| Formula | Space group | Case | Theory | Remark | Result |
|---|---|---|---|---|---|
| InSiSe3 | #12 | Se vacancy, 4i, frac. coords. 0.31 0 0.39, growth conditions minimizing the defect's E_form | r²SCAN+rVV10 with HSE06 band edges | further charges may be stable; From another starting structure this defect rearranged the whole cell, so a lower form exists, its energies are upper limits, and its levels may be wrong | defect formation energy ΔHD,q (q = +2, EF = EV) 1.08 eV; defect formation energy ΔHD,q (q = +1, EF = EV) 1.10 eV; defect formation energy ΔHD,q (q = 0, EF = EV) 1.31 eV |
| Cd2Ge2As3P | #5 | Ge-on-Cd antisite defect, in the growth regime where the defect forms most readily | r²SCAN+rVV10 with HSE06 band edges | further charges may be stable | defect formation energy ΔHD,q (q = +2, EF = EV) 0.28 eV; defect formation energy ΔHD,q (q = +1, EF = EV) 0.82 eV; defect formation energy ΔHD,q (q = 0, EF = EV) 1.50 eV |
| LaCuOS | P4/nmm | S vacancy, in the growth that favours it most | r²SCAN with HSE06 band edges | further charges may be stable | defect formation energy ΔHD,q (q = +2, EF = EV) 0.85 eV; defect formation energy ΔHD,q (q = 0, EF = EV) 2.22 eV; defect formation energy ΔHD,q (q = -1, EF = EV) 4.78 eV; defect formation energy ΔHD,q (q = -2, EF = EV) 7.26 eV |
| Ag2W2O7 | #2 | O vacancy, 2i site, fractional coordinates 0.17, 0.51, 0.7, in equilibrium with the competing phases the host would decompose into | r²SCAN with HSE06 band edges | further charges may be stable | defect formation energy ΔHD,q (q = +2, EF = EV) -0.37 eV; defect formation energy ΔHD,q (q = +1, EF = EV) 1.66 eV; defect formation energy ΔHD,q (q = 0, EF = EV) 3.46 eV |
| AgCd2GaSe4 | #121 | Se vacancy, in the growth regime where the defect forms most readily | r²SCAN+rVV10 with HSE06 band edges | - | defect formation energy ΔHD,q (q = +2, EF = EV) 1.09 eV; defect formation energy ΔHD,q (q = 0, EF = EV) 2.17 eV; defect formation energy ΔHD,q (q = -1, EF = EV) 3.67 eV; defect formation energy ΔHD,q (q = -2, EF = EV) 5.50 eV |
| BeSnAsP | #24 | Sn-on-Be antisite defect, in the growth regime where the defect forms most readily | r²SCAN with HSE06 band edges | further charges may be stable | defect formation energy ΔHD,q (q = +2, EF = EV) 0.01 eV; defect formation energy ΔHD,q (q = 0, EF = EV) 2.36 eV |
| Ca3Si8P14 | #14 | substitutional Ge impurity at the P site, 4e (0.42, 0.68, 0.72), under optimal growth conditions for forming this defect | r²SCAN with HSE06 band edges | - | defect formation energy ΔHD,q (q = 0, EF = EV) 1.62 eV; defect formation energy ΔHD,q (q = -1, EF = EV) 1.65 eV |
| YSbSe3 | #11 | substitutional Zr impurity at the Y site, in the growth regime where the defect forms most readily | r²SCAN+rVV10 with HSE06 band edges | further charges may be stable | defect formation energy ΔHD,q (q = +1, EF = EV) -0.28 eV |
| corundum-type Mg4Ta2O9 | #165 | substitutional Al impurity at the Mg site, 4d site at (1/3, 2/3, 0.31), at the chemical potential limit minimizing the defect formation energy | r²SCAN with HSE06 band edges | further charges may be stable | defect formation energy ΔHD,q (q = +1, EF = EV) -3.77 eV; defect formation energy ΔHD,q (q = 0, EF = EV) 1.09 eV; defect formation energy ΔHD,q (q = -1, EF = EV) 7.06 eV |
| alpha-ZnP2O6 | - | O self-interstitial, in the growth regime where the defect forms most readily | r²SCAN with HSE06 band edges | further charges may be stable | defect formation energy ΔHD,q (q = +2, EF = EV) 1.65 eV; defect formation energy ΔHD,q (q = +1, EF = EV) 1.90 eV; defect formation energy ΔHD,q (q = 0, EF = EV) 3.84 eV; defect formation energy ΔHD,q (q = -1, EF = EV) 7.12 eV; defect formation energy ΔHD,q (q = -2, EF = EV) 10.37 eV |
| BaLaAuTeSe2 | Cmcm | Er on La's site, in the growth that favours it most | r²SCAN+rVV10 with HSE06 band edges | - | defect formation energy ΔHD,q (q = 0, EF = EV) 0.33 eV |
| AgCu2PS4 | #31 | substitutional Sr impurity at the Ag site, in the growth regime where the defect forms most readily | r²SCAN with HSE06 band edges | - | defect formation energy ΔHD,q (q = +1, EF = EV) 0.73 eV; defect formation energy ΔHD,q (q = -1, EF = EV) 4.84 eV |